First-principles data

Crystal; Space group; Case; Theory; Remark; Result
Cu5AgZnO8; Immm; -; PBEsol+DMFT; -; γ 58.52 mJ/(mol K²)
YPdPtIn; P-6m2, #187; -; r²SCAN; -; "E_hull 8 meV/atom; E_coh per atom 5.06 eV/atom; total DOS at the Fermi energy 0.57 per eV per atom; bare linear specific-heat coefficient γ_b 5.40 mJ/(mol K²); density 10.39 g/cm³; SOC-corrected formation energy -0.968 eV/atom"
Li3Mn2Cl8; C2/m, #12; -; r²SCAN+U; -; "E_hull 43 meV/atom; total DOS at the Fermi energy 0.43 per eV per atom; bare linear specific-heat coefficient γ_b 13.0 mJ/(mol K²); density 2.55 g/cm³"
Hf2TiAl; P4/mmm, #123; -; PBEsol+DMFT; -; γ 9.264 mJ/(mol K²)
TiGa2; -; thin (001)-oriented layer, about 12 Å thick, with Al for the outermost Ga; PBEsol+DMFT; -; γ 3.219 mJ/(mol K²)
ordered VS0.5Se1.5; Pmm2, #25; on the lattice of Mo2SSe3; PBEsol+DMFT; -; γ 14.922 mJ/(mol K²)
Ni5Al; Pmmn, #59; (010) face, 11.1 Å film; PBEsol+DMFT; -; γ 54.402 mJ/(mol K²)
Ti4SiB; P4/mcc, #124; -; r²SCAN; -; "E_hull 104 meV/atom; E_coh per atom 5.50 eV/atom; total DOS at the Fermi energy 0.83 per eV per atom; bare linear specific-heat coefficient γ_b 11.76 mJ/(mol K²); density 4.54 g/cm³"
Pb3(IO3)2Cl4; C2/c, #15; -; r²SCAN; -; "phonon contribution to the entropy (T = 50 K) 96 J/(mol K); phonon contribution to the entropy (T = 100 K) 222 J/(mol K); phonon contribution to the entropy (T = 200 K) 405 J/(mol K); phonon contribution to the entropy (T = 298 K) 530 J/(mol K); phonon contribution to the entropy (T = 600 K) 770 J/(mol K); phonon contribution to the entropy (T = 1000 K) 956 J/(mol K)"
V6Ga5; P63/mmc, #194; -; r²SCAN; -; "E_hull 32 meV/atom; E_coh per atom 4.10 eV/atom; total DOS at the Fermi energy 0.52 per eV per atom; bare linear specific-heat coefficient γ_b 13.6 mJ/(mol K²); density 6.89 g/cm³"
PdGa with Fe on 4 of 12 Pd sites and In on 2 of 12 Ga sites; -; -; r²SCAN; it fails the test of stability; "volume change relative to the constituent elements -12.4 %; ΔH_f -0.391 eV/atom; E(compound) − E(competing phases) 0.094 eV/atom"
W2Fe3Ir4; C2/m; -; r²SCAN; -; "E_hull 102 meV/atom; E_coh per atom 6.65 eV/atom; total DOS at the Fermi energy 0.64 per eV per atom; bare linear specific-heat coefficient γ_b 13.50 mJ/(mol K²); density 17.35 g/cm³; SOC-corrected formation energy -0.157 eV/atom"
MgPb2SSe2; P-3m1; -; PBEsol; -; "lowest zone-center optical phonon frequency (negative if imaginary) 49.20 cm-1; isotropically averaged linear thermal expansion coefficient (TEC) at 300 K 17.56 ×10⁻⁶ K⁻¹; basal-plane linear expansion coefficient α_⊥ at 300 K 15.95 ×10⁻⁶ K⁻¹; linear thermal expansion coefficient parallel to the c axis at 300 K 20.79 ×10⁻⁶ K⁻¹; Grüneisen parameter at 300 K 1.943; constant-pressure heat capacity at 300 K 149.40 J/(mol K)"
ZrHfNbN3; P3m1, #156; -1.5% biaxial strain in the (0001) plane; PBEsol+DMFT; -; γ 5.130 mJ/(mol K²)
Ti4NiGaN2; P-6m2, #187; -; PBEsol+DMFT; -; γ 15.968 mJ/(mol K²)
SrPtSi; P213, #198; -; r²SCAN+rVV10, harmonic, at constant volume; -; harmonic phonon specific heat C_ph at 298 K using the r2SCAN functional 69.0 J/(mol K)